Simulation summary

When Ir3Au (R-3m) is calculated with DFT (r2SCAN), the unit-cell volume (hexagonal axes) is 179.6 Å³, the number of atoms in the cell is 12 and the volume per atom is 14.96 Å³.

When In3Ga3AlP7 (R3m) is calculated with SevenNet-l3i5 (machine-learned potential), the unit-cell volume (hexagonal axes) is 971.1 Å³ and the number of atoms in the cell is 42.

When K3CaPu2O6 (C2/m) is calculated with r²SCAN+U, the conventional cell volume (24 atoms) is 401.5 Å³.

When Sc2TlP (R-3m) is calculated with hybrid DFT (HSE06), the volume of the unit cell (hexagonal axes) is 263.6 Å³ and the number of formula units Z is 3.

When Ni3Zn2Al (Cmmm) is calculated with SOGGA, the unit-cell volume is 137.9 Å³ and the number of atoms in the cell is 12.

When Np2TaRh9 (P-3m1) is calculated with HISS (remark: doubtful: the cell isn't fully relaxed), the volume of the conventional unit cell (12 atoms) is 186.1 Å³.

When Ba2CuO2IBr (I4mm) is calculated with DFT (LDA), the cell volume (Z = 2) is 307.2 Å³.

We ran DFT-PBEsol on Au2CuAg2Sn (R3m) and found that its cell volume (hexagonal axes) is 356.5 Å³ and its number of formula units Z is 3.

When Hf3Pt4Sb4 (I-42m) is calculated with DFT (r2SCAN), the unit-cell volume is 504.5 Å³, the number of atoms in the cell is 22 and the volume per atom is 22.93 Å³.

When In5GaP6 (P31m) is calculated with PET-OMat-S (machine-learned potential), the unit cell volume is 305.0 Å³, the number of atoms in the cell is 12 and the volume per atom is 25.42 Å³.

When LiInO2 (I41/amd) is calculated with optB86b-vdW, the conventional cell volume (16 atoms) is 175.5 Å³.

When Gd3GaO6 (Cmc21) is calculated with DFT (r2SCAN), the cell volume V is 554.4 Å³ and the number of formula units Z is 4.